Calculated properties

crystal & symmetry & functional & result \\
\hline
NaRa2O6Cl & Fm-3m & HSE06 & volume of the unit cell (40 atoms) 553.2 Å³ \\
Zr5BeGe3 & P63/mcm & r2SCAN & volume of the unit cell (18 atoms) 329.8 Å³; volume per atom 18.32 Å³ \\